{"formula": "Ag2InAlTe4", "sg": "I-4, no. 82", "xc": "r²SCAN+rVV10", "G-modulus [GPa]": 15, "Young's modulus [GPa]": 41}